Crystal; Space group; System; Functional; Remark; Result; observed
Cd2Zn2SSe3; Amm2; neutral Zn-site vacancy (next to 4 Se), 32-atom cell, chemical potentials of the pure elements; DFT (LDA); doubtful: it includes the strain energy of another functional's geometry; formation energy 3.3 eV; -
Y2Ag3Ga; Pmm2; -; DFT (r2SCAN); -; "ħω_p 4.04 eV; √⟨v_F²⟩ 5.19 ×10⁵ m/s; λ × ρ0 17.1 ×10⁻¹⁶ Ω m²; ωp,min 3.65 eV; Drude plasma energy (maximum over directions) 4.68 eV; best-axis ρλ 13.4 ×10⁻¹⁶ Ω m²"; -
PtNi3Al4; Im-3m; -; OFR2; -; mean density of states in a window of roughly ±0.2 eV centred on EF 0.399 states/eV per atom; -
AsSe2; C2; Br on Se's site, site 4c at 0.17 0.79 0.85; r2SCAN+rVV10 with HSE06 band edges; -; "zero-phonon line for hole capture in charge state 0 0.99 eV; lattice reorganization energy λ (h⁺ capture, initial q = 0) 0.65 eV; mean phonon energy ħω for hole capture at q = 0 11 meV; Huang–Rhys factor (lower bound) for hole capture in the 0 charge state 58.0; classical NMP hole-capture barrier (initial charge state 0) 0.04 eV"; -
C11b Cr2Al; I4/mmm; +0.8% biaxial strain in the (110) plane; DFT (r2SCAN); -; atomic volume 12 Å3/atom; -
BaLaScO4; I4mm; -; DFT (r2SCAN); -; "mh (∥ ab) 5.2 mₑ; hole effective mass along the c axis 0.67 mₑ"; -
Pnma Ni2Si(101) on a Pmmn TaNi3(100) substrate; -; -; r2SCAN+rVV10; -; "ideal work of separation 4.48 J/m^2; shortest interfacial contact distance 2.19 Å; CPD 0.0685 eV"; -
La2Zn4Al3Ge; P-4m2; -; DFT (r2SCAN); -; "aluminum 3p occupation number per atom 2.7; occupied Al 3p band center relative to the Fermi level -2.64 eV; germanium 4s occupation number per atom 1.5; occupied Ge 4s band center relative to the Fermi level -8.65 eV; germanium 4p occupation number per atom 3.2; occupied Ge 4p band center relative to the Fermi level -3.35 eV"; -
LaCr4Al8; I4/mmm; (101) surface, ending in Al over Al and Cr2Al2; DFT (r2SCAN); -; workfunction 4.4 eV; -
Ca16LuBi31O64; Cm; -; r2SCAN+rVV10; -; atomic volume 17 Å3/atom; -
chromium monoboride (CrB); Cmcm; -; DFT (r2SCAN); -; "vibrational Helmholtz free energy at 50 K 86 meV/atom; vibrational Helmholtz free energy at 100 K 86 meV/atom; vibrational Helmholtz free energy at 200 K 82 meV/atom; vibrational Helmholtz free energy at 298 K 72 meV/atom; vibrational Helmholtz free energy at 600 K 10 meV/atom; vibrational Helmholtz free energy at 1000 K -126 meV/atom"; -
Ca4La2Bi3O2; I4/mmm; -; r2SCAN+rVV10; -; "electric field gradient Vzz at Ca -2.68 ×10²¹ V/m²; η of the EFG at Ca 0.44; magnitude of the Ca quadrupole coupling constant 2.65 MHz; max. NQR freq. (Ca) 0.556 MHz; electric field gradient Vzz at La -11.6 ×10²¹ V/m²; η of the EFG at La 0.00"; -
Zn2Ge2AsP3; C2; (11-1) surface, ending in ZnGeAsP over ZnGeP2, from the bulk band edges; hybrid DFT (HSE06); -; surface electron affinity χ 3.8 eV; -
Pd4Au4In; I4/mmm; -; DFT (r2SCAN); -; "G-modulus 41.2 GPa; modulus of elasticity 114 GPa; negative ratio of transverse to axial strain 0.38; theoretical density 14.8 g/cm³; incompressibility K 158 GPa; universal anisotropy index (5G_V/GR + KV/KR − 6) 0.95"; -
La8Zn2In; C2/m; -; DFT (r2SCAN); -; "distance between the nearest lanthanum and zinc atoms 2.96 Å; distance between the nearest lanthanum and indium atoms 3.40 Å"; -
Fr2LiYbCl6; Fm-3m; -; hybrid DFT (HSE06); -; calculated E_gap 3.5 eV; -
TlCeI4; C2/m; -; r2SCAN+rVV10; -; magnetic moment per atom 0.2 μ_B/atom; -
rubidium aluminate (RbAlO2); Fd-3m; -; DFT (r2SCAN); -; "E above hull 22 meV/atom; crystal binding energy relative to isolated atoms 5.27 eV atom⁻¹; theoretical density 3.71 g/cm³"; -
Ti2WMn3; P4/mmm; -; DFT-PBEsol; -; magnetic moment per atom 0.1 μ_B/atom; -
BaMgSi; P4/nmm; -; r2SCAN with spin–orbit coupling; The undoped crystal's own electrons and holes change the coefficient by 10 μV/K or more up to 10²⁰ per cm³ at 300 K, up to 10²⁰ at 600 K and up to 10²¹ at 900 K, and the second set's often at heavier doping and lower temperature too. Those values hang on the overlap, and on giving electrons and holes the same relaxation time. r2SCAN can close a real gap. HSE06 gives these bands no gap; "intrinsic σ/τ at 300 K 28 ×10¹⁸ per Ω m s; intrinsic σ/τ at 600 K 29 ×10¹⁸ per Ω m s; intrinsic σ/τ at 900 K 31 ×10¹⁸ per Ω m s"; -
Pd3Ni2AgIn2; R3m; -; DFT-PBEsol; -; formation energy per atom -0.2 eV atom⁻¹; -
Sm2Al3O6N; P-421m; -; hybrid DFT (HSE06); 4f levels left out; calculated minimum vertical gap between the valence and conduction bands 5.17 eV; -
Rh2CuIn; Fm-3m; -; DFT (r2SCAN); -; "elastic constant C11 222 GPa; elastic constant C12 169 GPa; elastic constant C44 101 GPa"; -
GaAlCr2O6; R3; ion: Cu, by: interstitial, directions: 1; r2SCAN (on a learned potential's structures, which DFT didn't relax again where its forces were small, with any size correction from that potential's own relaxations); -; interstitial Cu migration barrier along the lowest-energy path 1.86 eV; -
ZnF2; Pbcn; -; DFT (r2SCAN); -; calculated minimum vertical gap between the valence and conduction bands 4.43 eV; ZnF2 (P42/mnm): band gap 7.0 eV
SrLaMgTaO6; Pc; Li on Sr's site; r2SCAN with HSE06 band edges; -; "charge-state transition level (-1/0) referenced to the VBM 1.10 eV; charge-state transition level (-1/0) under the CBM 4.70 eV"; -
LiAgF2; R-3m; -; hybrid DFT (HSE06); -; calculated E_gap 3.4 eV; -
WOSe; Pnma; -; r2SCAN+rVV10; -; "theoretical density 9.49 g/cm³; energy relative to competing phases 61 meV/atom; crystal binding energy relative to isolated atoms 5.97 eV atom⁻¹"; -
Sr4CaF10; I4/m; electrons; HSE06 with spin–orbit coupling; -; "thermoelectric power (TEP) at 300 K with doping of 1e+18 per cubic centimetre -411 uV/K; thermoelectric power (TEP) at 300 K with doping of 1e+19 per cubic centimetre -220 uV/K; thermoelectric power (TEP) at 300 K with doping of 1e+20 per cubic centimetre -72 uV/K"; -
Y2HfRh5B2; P4/mbm; -; DFT (r2SCAN); -; "bare Drude plasma energy 3.53 eV; lowest unscreened intraband plasma energy over electric-field directions 2.01 eV; lowest-energy plasmon 12.98 eV; solar-weighted absorptance of an optically thick sample 47 %; luminous transmittance of a 10 nm thick film 33 %; hyperbolic spectral bandwidth Δ(ħω) 0.00 eV"; -
MgLa3N; Pmmm; -3% biaxial strain in the (010) plane; HSE12s; -; "mean density of states in a window of roughly ±0.2 eV centred on EF 0.891 states/eV per atom; ΔE vs. the undeformed cell 11.50 meV/atom; mean in-plane stress σ∥ (positive = tensile) -2.149 GPa"; -
Ho2MgGeO6; Pca2_1; -; hybrid DFT (HSE06); -; formation energy per atom -3.0 eV atom⁻¹; -